Simulation summary

La3Mg2Ga4 in C2/m
functional: r2SCAN meta-GGA
hull distance: 72 meV per atom
cohesive energy per atom: 3.52 eV per atom
total density of states (TDOS) at E$_F$: 0.49 per eV per atom
unrenormalised electronic heat capacity coefficient: 10.44 mJ/(mol K²)
theoretical density: 5.43 g/cm^3

monoclinic RbFePuS$_3$ in P2$_1$/m, monoclinic
functional: r2SCAN+rVV10
hull distance: 37 meV per atom
cohesive energy per atom: 4.59 eV per atom
total density of states (TDOS) at E$_F$: 0.12 per eV per atom
unrenormalised electronic heat capacity coefficient: 1.68 mJ/(mol K²)
theoretical density: 4.97 g/cm^3
E$_{form}$ (SOC): -1.466 eV per atom

CaY3S4 in Pmmm
functional: r2SCAN meta-GGA
hull distance: 9 meV per atom
cohesive energy per atom: 5.59 eV per atom
total density of states (TDOS) at E$_F$: 0.35 per eV per atom
unrenormalised electronic heat capacity coefficient: 6.72 mJ/(mol K²)
theoretical density: 4.21 g/cm^3

trigonal Fe$_2$Ni in P-3m1, trigonal
functional: r2SCAN meta-GGA
hull distance: 103 meV per atom
cohesive energy per atom: 4.64 eV per atom
total density of states (TDOS) at E$_F$: 0.96 per eV per atom
unrenormalised electronic heat capacity coefficient: 6.81 mJ/(mol K²)
theoretical density: 8.18 g/cm^3

ZrTeSe in P3m1
functional: r2SCAN+rVV10
hull distance: 3 meV per atom
cohesive energy per atom: 5.04 eV per atom
total density of states (TDOS) at E$_F$: 0.06 per eV per atom
unrenormalised electronic heat capacity coefficient: 0.45 mJ/(mol K²)
theoretical density: 5.81 g/cm^3
E$_{form}$ (SOC): -1.308 eV per atom

Fe2MnAl in F-43m
functional: r2SCAN meta-GGA
hull distance: 14 meV per atom
cohesive energy per atom: 4.21 eV per atom
total density of states (TDOS) at E$_F$: 0.32 per eV per atom
unrenormalised electronic heat capacity coefficient: 3.04 mJ/(mol K²)
theoretical density: 6.39 g/cm^3

MnPtAuZn in I-4m2
functional: r2SCAN meta-GGA
hull distance: 46 meV per atom
cohesive energy per atom: 3.90 eV per atom
total density of states (TDOS) at E$_F$: 0.24 per eV per atom
unrenormalised electronic heat capacity coefficient: 2.28 mJ/(mol K²)
theoretical density: 13.93 g/cm^3
E$_{form}$ (SOC): -0.444 eV per atom

Sr5Ge2Bi2 in Cmce
functional: r2SCAN+rVV10
hull distance: 75 meV per atom
cohesive energy per atom: 3.42 eV per atom
total density of states (TDOS) at E$_F$: 0.15 per eV per atom
unrenormalised electronic heat capacity coefficient: 3.24 mJ/(mol K²)
theoretical density: 5.33 g/cm^3
E$_{form}$ (SOC): -0.872 eV per atom

monoclinic La$_6$As$_3$P$_2$O in C2/m, monoclinic
functional: r2SCAN+rVV10
hull distance: 84 meV per atom
cohesive energy per atom: 5.67 eV per atom
total density of states (TDOS) at E$_F$: 0.20 per eV per atom
unrenormalised electronic heat capacity coefficient: 5.8 mJ/(mol K²)
theoretical density: 5.89 g/cm^3

Nb6VRu in I4/mmm
functional: r2SCAN meta-GGA
hull distance: 32 meV per atom
cohesive energy per atom: 6.32 eV per atom
total density of states (TDOS) at E$_F$: 0.77 per eV per atom
unrenormalised electronic heat capacity coefficient: 14.48 mJ/(mol K²)
theoretical density: 8.75 g/cm^3

La4Pd12Au in Im-3m
functional: r2SCAN meta-GGA
hull distance: 0.0 meV per atom
cohesive energy per atom: 4.82 eV per atom
total density of states (TDOS) at E$_F$: 0.25 per eV per atom
unrenormalised electronic heat capacity coefficient: 10.0 mJ/(mol K²)
theoretical density: 10.37 g/cm^3
E$_{form}$ (SOC): -0.798 eV per atom

monoclinic Ni$_3$Co$_2$Se$_8$ in C2/m, monoclinic
functional: r2SCAN meta-GGA
hull distance: 26 meV per atom
cohesive energy per atom: 3.69 eV per atom
total density of states (TDOS) at E$_F$: 0.43 per eV per atom
unrenormalised electronic heat capacity coefficient: 13.1 mJ/(mol K²)
theoretical density: 6.67 g/cm^3

hexagonal Nb$_2$Ni$_3$Al in P6$_3$/mmc, hexagonal
functional: r2SCAN meta-GGA
hull distance: 17 meV per atom
cohesive energy per atom: 5.44 eV per atom
total density of states (TDOS) at E$_F$: 0.94 per eV per atom
unrenormalised electronic heat capacity coefficient: 13.32 mJ/(mol K²)
theoretical density: 8.06 g/cm^3

trigonal V$_2$Fe$_4$Al$_3$ in P-3m1, trigonal
functional: r2SCAN meta-GGA
hull distance: 35 meV per atom
cohesive energy per atom: 4.54 eV per atom
total density of states (TDOS) at E$_F$: 0.46 per eV per atom
unrenormalised electronic heat capacity coefficient: 9.81 mJ/(mol K²)
theoretical density: 6.06 g/cm^3

orthorhombic Ba$_2$Zn$_5$Ge$_3$ in Ibam, orthorhombic
functional: r2SCAN meta-GGA
hull distance: 16 meV per atom
cohesive energy per atom: 2.72 eV per atom
total density of states (TDOS) at E$_F$: 0.30 per eV per atom
unrenormalised electronic heat capacity coefficient: 7.1 mJ/(mol K²)
theoretical density: 6.32 g/cm^3

Sc8C3O3N in R-3m
functional: r2SCAN meta-GGA
hull distance: 17 meV per atom
cohesive energy per atom: 6.56 eV per atom
total density of states (TDOS) at E$_F$: 0.19 per eV per atom
unrenormalised electronic heat capacity coefficient: 6.9 mJ/(mol K²)
theoretical density: 3.99 g/cm^3